formula	symmetry	method	lowest optical phonon at the zone centre (negative if imaginary) [cm⁻¹]
TaRuCoZn	F-43m	hybrid DFT (HSE06)	180.6